r²SCAN+rVV10 run on XeF4 (P21/c) finished: mean on site force constant (Xe) = 482 N/m, mean on site force constant (F) = 113 N/m
r2SCAN run on MgRuSn4 (I4/mcm) finished: mean on site force constant (Mg) = 76 N/m, mean on site force constant (Ru) = 139 N/m, mean on site force constant (Sn) = 108 N/m
r2SCAN run on Ag2Nb4O11 (Cc) finished: mean on site force constant (Ag) = 32 N/m, mean on site force constant (Nb) = 439 N/m, mean on site force constant (O) = 211 N/m
r²SCAN+rVV10 run on HfTeSe (C2/m) finished: mean on site force constant (Hf) = 140 N/m, mean on site force constant (Te) = 107 N/m, mean on site force constant (Se) = 120 N/m